Calculated properties

Compound; Space group; Method; Result
cubic strontium magnesium molybdenum oxide Sr2MgMoO6; Fm-3m; r2SCAN meta-GGA; "unit-cell volume 492.4 Å³; number of formula units Z 4"
rhombohedral Ca2Cl2S; R-3m; rVV10; "unit-cell volume (hexagonal axes) 385.3 Å³; number of atoms in the cell 15; volume per atom 25.69 Å³"